[rVV10] monoclinic C5H8Cl8V2O5 (space group P2_1/c) (remark: without LO-TO splitting): maximum zone-center phonon frequency (no LO-TO splitting) = 3125 1/cm
[r2SCAN+rVV10] orthorhombic UBrCl2 (space group Cmcm): m_e* = 1.20 m₀